Calculations on Na3SrEu2Sb3 [Amm2] with r²SCAN+rVV10 yield a band centre from the Fermi level (filled shells, Sb 5p) of -2.25 eV.

With r²SCAN+rVV10, we obtain for Cu2ZnSnTe3Se [Cm] a band centre from the Fermi level (filled shells, Se 4p) of -3.91 eV.